Within r²SCAN+rVV10, Fm-3m Ca(111) on P3221 CaIr2P2(0001) (remark: this method failed a lab check: work of separation) is found to have a work of separation of 2.43 J/m².